DFT results

Zn₃Au₂Ca₂ (C2/m) | r2SCAN meta-GGA | unscreened Drude plasma frequency ħω_p: 5.07 eV | minimum Drude plasma frequency over polarization directions: 3.52 eV | energy of the lowest plasmon mode: 10.80 eV | plasmonic quality factor −ε1/ε2 at 633 nm: 0.87 | fraction of incident sunlight absorbed by an opaque specimen: 27 % | fraction of daylight transmitted by a 10-nm-thick film: 31 %
Al₂Pt₂CaMg (P3̄m1) | r2SCAN meta-GGA | ρ0λ along c: 18.06 10⁻¹⁶ Ω m²
V₅Ge₃ (P6₃/mcm) | r2SCAN meta-GGA | paramagnetic Curie–Weiss temperature: -624 K
CrFr₄Te₄ (I4̄2m) | HSE06 hybrid DFT | calculated energy gap: 1.24 eV
BiCu3S3 (P212121), Sn on Bi's site, in the growth that favours it most | r2SCAN with HSE06 band edges | E_form (EF at midgap): 0.63 eV
LuNi2O4 (Fd-3m) | r2SCAN+U | number of electrons in occupied 5d states per Lu atom: 1.3 | EF-referenced center of mass of the occupied Lu 5d partial DOS: -3.48 eV | number of electrons in occupied 4f states per Lu atom: 14 | EF-referenced center of mass of the occupied Lu 4f partial DOS: -2.66 eV | number of electrons in occupied 3d states per Ni atom: 8.1 | EF-referenced center of mass of the occupied Ni 3d partial DOS: -3.03 eV
PbTi₈Ge₃ (Imm2) | r2SCAN meta-GGA | E_form: -0.47 eV/atom
CdRu₃W₃ (Cm) | r2SCAN meta-GGA | V/N: 15.6 Å3/atom
PbPdPr (P6̄2m) | r2SCAN meta-GGA | 5d-projected local density of states at the Fermi level per eV per praseodymium atom: 0.50 | 4d-projected local density of states at the Fermi level per eV per palladium atom: 0.13 | 6s-projected local density of states at the Fermi level per eV per lead atom: 0.031 | 6p-projected local density of states at the Fermi level per eV per lead atom: 0.28
Ga2Se5 (C2/c) | r2SCAN, over all directions | CBM effective mass: 0.73 m₀
NpBiK₂O₆ (Fm3̄m) | r2SCAN meta-GGA | number of electrons in occupied 3p states per K atom: 6.0 | K 3p-band center vs. VBM (occupied states): -12.49 eV | number of electrons in occupied 6s states per Bi atom: 1.7 | Bi 6s-band center vs. VBM (occupied states): -8.06 eV | number of electrons in occupied 6p states per Bi atom: 1.2 | Bi 6p-band center vs. VBM (occupied states): -4.09 eV
Hg2O(NO3) (P21/c) | r2SCAN+D4 | V/N: 15.0 Å3/atom
Ga₅N₂P₂As (Imm2) | rSCAN (remark: doubtful) | harmonic average of the effective mass of holes over crystal directions: 0.231 m₀
kagome Fe3Sn2 (R-3m) | r2SCAN meta-GGA | density of states at the Fermi level: 0.53 per eV per atom
TiW₄Ta₂ (R3̄m) | PET-MAD-S 1.6 (machine-learned potential) (remark: without LO-TO splitting) | ω_max(Γ): 225 cm⁻¹
NiNa₂Sr₂O₂Se₂ (I4/mmm) | PET-OMat-S (machine-learned potential) | bulk modulus K: 55 GPa
LaScPd2 (P4/mmm) | r2SCAN meta-GGA | length of lattice vector a: 3.388 Å | theoretical density: 7.871 g/cm³ | nearest-neighbor distance averaged over all atoms: 2.923 Å
NbLu₃O₇ (P1̄), hole carriers | r2SCAN + SOC | 300 K Seebeck coefficient when doped to 1e+18 carriers per cubic centimeter: 652 uV/K | 300 K Seebeck coefficient when doped to 1e+19 carriers per cubic centimeter: 454 uV/K | 300 K Seebeck coefficient when doped to 1e+20 carriers per cubic centimeter: 264 uV/K | 300 K Seebeck coefficient when doped to 1e+21 carriers per cubic centimeter: 110 uV/K
ordered Ga₀.₅Al₀.₅BAsP (Pm) | DFT-LDA | Γ-point frequency of the computational cell's topmost phonon branch: 688.4 cm⁻¹ | isotropic shear modulus μ (Hill approximation): 72.08 GPa | VRH-averaged elastic modulus E: 175.4 GPa | polycrystalline Poisson's ratio ν (Hill average): 0.217 | Vickers hardness predicted by an empirical model: 10.88 GPa | vL (polycrystal): 6.924 km s⁻¹
Cr₂Ag₅F₁₂ (C2/m) | r2SCAN+U | heat capacity per unit mass at constant volume and 298 K: 0.475 J/(g K)
Bi₂Zr₆P (P6̄2m) | PBEsol + SOC | ħω_ph at 50% of cumulative ρ(77 K): 13 meV
AlN, Au at the Al position (Au(Al)), 1 in every 36 substituted | SOGGA (remark: doubtful: it includes the strain energy of another functional's geometry) | substitution energy E_sub: 7.91 eV
IrBaSiO₆ (P312) | HSE06 hybrid DFT (remark: without LO-TO splitting) | ω_max(Γ): 780 cm⁻¹
Be₃TeO₆ (R3̄) | r2SCAN meta-GGA | r2SCAN electronic dielectric constant: 2.95
InGaN2 (I-42d), N vacancy | HSE06 hybrid DFT (remark: further charges may be stable) | (+3/+2) triple donor level above the valence band: 0.28 eV | (+3/+2) triple donor level below the conduction band: 1.22 eV | (+2/+1) double donor level above the valence band: 0.29 eV | (+2/+1) double donor level below the conduction band: 1.20 eV | (+1/0) donor level above the valence band: 1.49 eV | donor ionization energy (+1/0): 0.01 eV
URb₂S₃ (C2/m) | r2SCAN+rVV10 | average Rb Bader charge: 0.80 e | average U Bader charge: 2.12 e | average S Bader charge: -1.24 e
Y3MnInS7 (P63) | r2SCAN meta-GGA | convex hull distance ΔE_hull: 49 meV/atom | crystal binding energy relative to isolated atoms: 5.03 eV/atom | theoretical density: 4.22 g/cm³
Mg2CrBi (P4mm) | r2SCAN+rVV10 | E_form: -0.13 eV/atom
Zr3N4 (Pnma) | r2SCAN meta-GGA | bulk modulus K: 217 GPa [measured: Zr3N4 (cubic (c-Zr3N4), I-43d): bulk modulus 219 GPa]
LaSr₁₄Ba (P4/mmm) | r2SCAN meta-GGA | density of states at the Fermi level: 0.84 per eV per atom
ordered BaZn₂Al₀.₅Ga₀.₅In (Amm2) | HSE06 hybrid DFT | calculated energy gap: 0.00 eV
Ti₄O₇ (P1) | r2SCAN+U | hole mass 38° off the (010) normal: 16 m₀ | hole effective mass at 13 degrees from the crystallographic c direction: 26 m₀